First-principles data

| Formula | Symmetry | Theory | g(E$_{F}$) [per eV per atom] |
|---|---|---|---|
| CoY$_{3}$Ge$_{7}$ | Amm2 | r²SCAN | 0.32 |
| Mg4PdGa2 | Cmmm | r²SCAN | 0.26 |
| Ag$_{2}$CuPt$_{5}$ | I4/mmm | r²SCAN | 0.79 |
| HfRh4Al3 | R-3m | r²SCAN | 0.48 |
| ScPtSr$_{2}$O$_{6}$ | C2/m | r²SCAN | 0.38 |
| Ti5Ga2P2 | Cmce | r²SCAN | 0.81 |
| GaCo$_{3}$Hf$_{2}$ | P6$_{3}$/mmc | r²SCAN | 0.41 |
| PdTiHf$_{4}$ | P4/mmm | r²SCAN | 1.06 |
| MnCuRb$_{2}$Br$_{6}$ | I4/mmm | r²SCAN+U+rVV10 | 0.048 |
| V3Al | P4/mmm | r²SCAN | 0.47 |
| Al$_{9}$Ni$_{3}$Gd | R32 | r²SCAN | 0.18 |
| Ba2Ga2Ge | C2/m | r²SCAN | 0.43 |
| Co$_{2}$FeMnP$_{2}$ | Pmc2$_{1}$ | r²SCAN | 0.19 |
| AlPt$_{2}$TiSr | I$\bar{4}$m2 | r²SCAN | 1.00 |
| BiGa$_{2}$Hf$_{5}$ | I4/mcm | r²SCAN | 0.82 |
| NaAgCl3 | R-3c | r²SCAN | 0.33 |